Calculated properties

* Sr<sub>2</sub>FeO<sub>3</sub>Cl [P4/nmm, tetragonal]: r²SCAN+U bulk over shear modulus 1.60, longitudinal sound speed 5.40 km/s, transverse sound speed 3.15 km/s, mean sound speed 3.49 km/s, Debye temperature 414 K, minimum lattice thermal conductivity 1.0 W/(m K)
* AgHgSI [P2<sub>1</sub>2<sub>1</sub>2<sub>1</sub>, orthorhombic]: r²SCAN+rVV10 bulk over shear modulus 3.89, longitudinal sound speed 2.34 km/s, transverse sound speed 1.02 km/s, mean sound speed 1.15 km/s, Debye temperature 112 K, minimum lattice thermal conductivity 0.26 W/(m K)
* Sr<sub>3</sub>Sn<sub>2</sub>As<sub>4</sub> (strontium tin arsenide) [C2/c, monoclinic]: r²SCAN+rVV10 bulk over shear modulus 1.65, longitudinal sound speed 3.95 km/s, transverse sound speed 2.29 km/s, mean sound speed 2.54 km/s, Debye temperature 244 K, minimum lattice thermal conductivity 0.49 W/(m K)
* Tm<sub>5</sub>Sb<sub>3</sub> (thulium antimonide) [P6<sub>3</sub>/mcm, hexagonal]: r²SCAN+rVV10 (remark: metallic, and in good metals electrons carry most of the heat) bulk over shear modulus 1.81, longitudinal sound speed 3.72 km/s, transverse sound speed 2.10 km/s, mean sound speed 2.33 km/s, Debye temperature 235 K, minimum lattice thermal conductivity 0.51 W/(m K)
* Pd2PtAg2Au2 [C2/m]: r2SCAN meta-GGA (remark: metallic, and in good metals electrons carry most of the heat) bulk over shear modulus 3.55, longitudinal sound speed 3.85 km/s, transverse sound speed 1.74 km/s, mean sound speed 1.96 km/s, Debye temperature 230 K, minimum lattice thermal conductivity 0.63 W/(m K)
* NbFe4Au [F-43m]: r2SCAN meta-GGA (remark: metallic, and in good metals electrons carry most of the heat) bulk over shear modulus 2.09, longitudinal sound speed 5.03 km/s, transverse sound speed 2.72 km/s, mean sound speed 3.03 km/s, Debye temperature 379 K, minimum lattice thermal conductivity 1.0 W/(m K)
* Pt2TiGa [Pmmn]: r2SCAN meta-GGA (remark: metallic, and in good metals electrons carry most of the heat) bulk over shear modulus 6.02, longitudinal sound speed 4.25 km/s, transverse sound speed 1.57 km/s, mean sound speed 1.78 km/s, Debye temperature 215 K, minimum lattice thermal conductivity 0.68 W/(m K)
* TiCoNiGe (titanium cobalt nickel germanide) [I-4m2, tetragonal]: r2SCAN meta-GGA (remark: metallic, and in good metals electrons carry most of the heat) bulk over shear modulus 2.45, longitudinal sound speed 5.99 km/s, transverse sound speed 3.08 km/s, mean sound speed 3.45 km/s, Debye temperature 444 K, minimum lattice thermal conductivity 1.3 W/(m K)
* ordered Sr<sub>0.75</sub>Ca<sub>0.25</sub>Zn<sub>2</sub> [R3m, rhombohedral]: r2SCAN meta-GGA (remark: metallic, and in good metals electrons carry most of the heat) bulk over shear modulus 1.80, longitudinal sound speed 3.84 km/s, transverse sound speed 2.17 km/s, mean sound speed 2.41 km/s, Debye temperature 258 K, minimum lattice thermal conductivity 0.59 W/(m K)
* WNiPt<sub>3</sub> intermetallic [C2/c, monoclinic]: r2SCAN meta-GGA (remark: metallic, and in good metals electrons carry most of the heat) bulk over shear modulus 2.54, longitudinal sound speed 4.76 km/s, transverse sound speed 2.42 km/s, mean sound speed 2.71 km/s, Debye temperature 332 K, minimum lattice thermal conductivity 0.90 W/(m K)
* Ba<sub>2</sub>ZnSn intermetallic [P2<sub>1</sub>/m, monoclinic]: r2SCAN meta-GGA (remark: metallic, and in good metals electrons carry most of the heat) bulk over shear modulus 1.72, longitudinal sound speed 2.93 km/s, transverse sound speed 1.67 km/s, mean sound speed 1.86 km/s, Debye temperature 164 K, minimum lattice thermal conductivity 0.31 W/(m K)
* La<sub>2</sub>Ga<sub>3</sub>Si (lanthanum gallium silicide) [P-6m2, hexagonal]: r2SCAN meta-GGA (remark: metallic, and in good metals electrons carry most of the heat) bulk over shear modulus 1.31, longitudinal sound speed 5.05 km/s, transverse sound speed 3.10 km/s, mean sound speed 3.42 km/s, Debye temperature 357 K, minimum lattice thermal conductivity 0.77 W/(m K)
* Ti<sub>2</sub>CrCoRh<sub>2</sub>Al<sub>2</sub> [P-4m2, tetragonal]: r2SCAN meta-GGA (remark: metallic, and in good metals electrons carry most of the heat) bulk over shear modulus 1.67, longitudinal sound speed 6.63 km/s, transverse sound speed 3.83 km/s, mean sound speed 4.25 km/s, Debye temperature 528 K, minimum lattice thermal conductivity 1.4 W/(m K)
* Ca3Zn2In [P4/mmm]: r2SCAN meta-GGA (remark: metallic, and in good metals electrons carry most of the heat) bulk over shear modulus 1.50, longitudinal sound speed 4.23 km/s, transverse sound speed 2.51 km/s, mean sound speed 2.78 km/s, Debye temperature 280 K, minimum lattice thermal conductivity 0.59 W/(m K)
* Y<sub>6</sub>SbP<sub>4</sub> [Cmcm, orthorhombic]: r2SCAN meta-GGA (remark: metallic, and in good metals electrons carry most of the heat) bulk over shear modulus 1.65, longitudinal sound speed 5.48 km/s, transverse sound speed 3.17 km/s, mean sound speed 3.52 km/s, Debye temperature 359 K, minimum lattice thermal conductivity 0.77 W/(m K)
* YMn2GeN [Cmcm]: r2SCAN meta-GGA (remark: metallic, and in good metals electrons carry most of the heat) bulk over shear modulus 1.56, longitudinal sound speed 5.48 km/s, transverse sound speed 3.22 km/s, mean sound speed 3.57 km/s, Debye temperature 431 K, minimum lattice thermal conductivity 1.1 W/(m K)
* Ti<sub>5</sub>SnSb<sub>2</sub> (titanium tin antimonide) [I4/mcm, tetragonal]: r2SCAN meta-GGA (remark: metallic, and in good metals electrons carry most of the heat) bulk over shear modulus 2.15, longitudinal sound speed 5.45 km/s, transverse sound speed 2.92 km/s, mean sound speed 3.26 km/s, Debye temperature 366 K, minimum lattice thermal conductivity 0.89 W/(m K)
* LaTaGe<sub>3</sub> (lanthanum tantalum germanide) [P6<sub>3</sub>/mmc, hexagonal]: r2SCAN meta-GGA (remark: metallic, and in good metals electrons carry most of the heat) bulk over shear modulus 1.62, longitudinal sound speed 4.85 km/s, transverse sound speed 2.82 km/s, mean sound speed 3.13 km/s, Debye temperature 340 K, minimum lattice thermal conductivity 0.78 W/(m K)
* InSbO<sub>4</sub> [Cmmm, orthorhombic]: r2SCAN meta-GGA bulk over shear modulus 2.21, longitudinal sound speed 6.64 km/s, transverse sound speed 3.53 km/s, mean sound speed 3.94 km/s, Debye temperature 508 K, minimum lattice thermal conductivity 1.4 W/(m K)
* HgCd(SCN)<sub>4</sub> [I-4, tetragonal]: r2SCAN meta-GGA bulk over shear modulus 2.04, longitudinal sound speed 2.19 km/s, transverse sound speed 1.19 km/s, mean sound speed 1.33 km/s, Debye temperature 145 K, minimum lattice thermal conductivity 0.34 W/(m K)
* Bi [Cmmm, orthorhombic]: r²SCAN+rVV10 (remark: metallic, and in good metals electrons carry most of the heat) bulk over shear modulus 2.24, longitudinal sound speed 2.52 km/s, transverse sound speed 1.33 km/s, mean sound speed 1.49 km/s, Debye temperature 137 K, minimum lattice thermal conductivity 0.27 W/(m K); vs expt.: Bi (R-3m): longitudinal speed of sound 2200 m/s (polycrystal), transverse speed of sound 1.1 km/s (polycrystal, 293 K), Debye temperature 119 K (0 K)
* Y2MgSe4 [Fd-3m]: r²SCAN+rVV10 bulk over shear modulus 2.80, longitudinal sound speed 4.40 km/s, transverse sound speed 2.16 km/s, mean sound speed 2.43 km/s, Debye temperature 239 K, minimum lattice thermal conductivity 0.53 W/(m K)
* NdNi2P2 [I4/mmm]: r2SCAN meta-GGA (remark: metallic, and in good metals electrons carry most of the heat) bulk over shear modulus 1.59, longitudinal sound speed 5.92 km/s, transverse sound speed 3.46 km/s, mean sound speed 3.84 km/s, Debye temperature 466 K, minimum lattice thermal conductivity 1.2 W/(m K)
* TaNi<sub>4</sub>Al<sub>3</sub> intermetallic [R-3m, rhombohedral]: r2SCAN meta-GGA (remark: metallic, and in good metals electrons carry most of the heat) bulk over shear modulus 2.70, longitudinal sound speed 5.83 km/s, transverse sound speed 2.90 km/s, mean sound speed 3.25 km/s, Debye temperature 418 K, minimum lattice thermal conductivity 1.2 W/(m K)